First-principles data

Formula; Space group; Theory; Result
K2LiCrH6; P-3m1; r2SCAN; "mean Bader basin volume (K) 22.5 Å³; mean Bader basin volume (Li) 3.4 Å³; mean Bader basin volume (Cr) 11.2 Å³; mean Bader basin volume (H) 13.3 Å³"
Ac2AuIrO8; P-1; r2SCAN; "mean Bader basin volume (Au) 20.0 Å³; mean Bader basin volume (Ac) 20.4 Å³; mean Bader basin volume (Ir) 10.2 Å³; mean Bader basin volume (O) 12.6 Å³"
Ac2ScInS6; P21/c; r2SCAN; "mean Bader basin volume (Sc) 10.1 Å³; mean Bader basin volume (In) 14.7 Å³; mean Bader basin volume (Ac) 24.2 Å³; mean Bader basin volume (S) 28.4 Å³"
NiPO4; Pnma; r²SCAN+U; "mean Bader basin volume (Ni) 8.0 Å³; mean Bader basin volume (P) 2.8 Å³; mean Bader basin volume (O) 13.1 Å³"
Sc4FeSb; C2/c; r2SCAN; "mean Bader basin volume (Sc) 15.5 Å³; mean Bader basin volume (Fe) 27.9 Å³; mean Bader basin volume (Sb) 41.7 Å³"
BaO2; Cmce; r2SCAN; "mean Bader basin volume (Ba) 24.3 Å³; mean Bader basin volume (O) 14.2 Å³"
Tl2Se3O7; P-1; r2SCAN; "mean Bader basin volume (Tl) 32.1 Å³; mean Bader basin volume (Se) 16.8 Å³; mean Bader basin volume (O) 15.8 Å³"
Ca6MgNi2; Immm; r2SCAN; "mean Bader basin volume (Ca) 19.6 Å³; mean Bader basin volume (Mg) 60.3 Å³; mean Bader basin volume (Ni) 38.1 Å³"
Cs4Mg3H10; Cmce; r2SCAN; "mean Bader basin volume (Cs) 37.5 Å³; mean Bader basin volume (Mg) 6.0 Å³; mean Bader basin volume (H) 14.6 Å³"
Y5PdTe4; I4/m; r²SCAN+rVV10; "mean Bader basin volume (Y) 17.0 Å³; mean Bader basin volume (Pd) 37.4 Å³; mean Bader basin volume (Te) 40.3 Å³"
LaCoGa4; Cmcm; r2SCAN; "mean Bader basin volume (La) 21.4 Å³; mean Bader basin volume (Co) 14.6 Å³; mean Bader basin volume (Ga) 18.2 Å³"
KSmF4; Pnma; r2SCAN; "mean Bader basin volume (K) 18.1 Å³; mean Bader basin volume (Sm) 14.2 Å³; mean Bader basin volume (F) 13.8 Å³"
K2PtTe3O12; R-3m; r2SCAN; "mean Bader basin volume (K) 22.3 Å³; mean Bader basin volume (Pt) 12.5 Å³; mean Bader basin volume (Te) 8.5 Å³; mean Bader basin volume (O) 14.4 Å³"
Mg2MnCr3S8; R-3m; r2SCAN; "mean Bader basin volume (Mg) 6.4 Å³; mean Bader basin volume (Mn) 10.2 Å³; mean Bader basin volume (Cr) 9.8 Å³; mean Bader basin volume (S) 26.7 Å³"
Rh4Zn; I4/m; r2SCAN; "mean Bader basin volume (Rh) 14.5 Å³; mean Bader basin volume (Zn) 10.4 Å³"
Ni4RhPt5; P4/mmm; r2SCAN; "mean Bader basin volume (Ni) 9.9 Å³; mean Bader basin volume (Rh) 13.6 Å³; mean Bader basin volume (Pt) 16.3 Å³"
LaRhCuGa2; P4/nmm; r2SCAN; "mean Bader basin volume (La) 21.6 Å³; mean Bader basin volume (Rh) 22.4 Å³; mean Bader basin volume (Cu) 16.4 Å³; mean Bader basin volume (Ga) 16.5 Å³"
TiNb3; P4/mmm; r2SCAN; "mean Bader basin volume (Ti) 12.8 Å³; mean Bader basin volume (Nb) 19.5 Å³"
CdSnGeBr6; P-31c; r²SCAN+rVV10; "mean Bader basin volume (Cd) 17.0 Å³; mean Bader basin volume (Sn) 23.6 Å³; mean Bader basin volume (Ge) 17.4 Å³; mean Bader basin volume (Br) 36.3 Å³"
K3Li3MgBr8; R-3m; r²SCAN+rVV10; "mean Bader basin volume (K) 21.3 Å³; mean Bader basin volume (Li) 4.0 Å³; mean Bader basin volume (Mg) 6.1 Å³; mean Bader basin volume (Br) 40.4 Å³"
HfZr3As4; P3m1; r2SCAN; "mean Bader basin volume (Hf) 14.2 Å³; mean Bader basin volume (Zr) 14.5 Å³; mean Bader basin volume (As) 26.2 Å³"
Cs2CaZnBi2; Ibam; r²SCAN+rVV10; "mean Bader basin volume (Cs) 43.3 Å³; mean Bader basin volume (Ca) 16.6 Å³; mean Bader basin volume (Zn) 20.9 Å³; mean Bader basin volume (Bi) 55.1 Å³"
La2PdAl3; R-3m; r2SCAN; "mean Bader basin volume (La) 22.7 Å³; mean Bader basin volume (Pd) 25.8 Å³; mean Bader basin volume (Al) 19.1 Å³"
YRuO3; Pnma; r2SCAN; "mean Bader basin volume (Y) 11.7 Å³; mean Bader basin volume (Ru) 11.8 Å³; mean Bader basin volume (O) 11.2 Å³"
RbK2AlSb2; Ibam; r²SCAN+rVV10; "mean Bader basin volume (Rb) 32.9 Å³; mean Bader basin volume (K) 26.1 Å³; mean Bader basin volume (Al) 11.6 Å³; mean Bader basin volume (Sb) 63.9 Å³"
La2Pd4GaSb3; P-4m2; r2SCAN; "mean Bader basin volume (La) 23.0 Å³; mean Bader basin volume (Pd) 21.1 Å³; mean Bader basin volume (Ga) 17.4 Å³; mean Bader basin volume (Sb) 23.9 Å³"
Co2B (dicobalt boride); I4/mcm; r2SCAN; "mean Bader basin volume (Co) 9.4 Å³; mean Bader basin volume (B) 7.0 Å³"
Zr3Cu4P2; P-62m; r2SCAN; "mean Bader basin volume (Zr) 13.9 Å³; mean Bader basin volume (Cu) 13.6 Å³; mean Bader basin volume (P) 19.0 Å³"
PtCrRhO6; P-31c; r2SCAN; "mean Bader basin volume (Pt) 11.9 Å³; mean Bader basin volume (Cr) 6.7 Å³; mean Bader basin volume (Rh) 11.0 Å³; mean Bader basin volume (O) 10.1 Å³"
CdGaPS; R3m; r2SCAN; "mean Bader basin volume (Cd) 20.4 Å³; mean Bader basin volume (Ga) 14.9 Å³; mean Bader basin volume (P) 27.8 Å³; mean Bader basin volume (S) 26.9 Å³"
Ti2VZnN; P4/mmm; r2SCAN; "mean Bader basin volume (Ti) 10.9 Å³; mean Bader basin volume (V) 12.5 Å³; mean Bader basin volume (Zn) 20.8 Å³; mean Bader basin volume (N) 11.0 Å³"
PtVS2; P63/mmc; r2SCAN; "mean Bader basin volume (Pt) 19.9 Å³; mean Bader basin volume (V) 8.7 Å³; mean Bader basin volume (S) 16.7 Å³"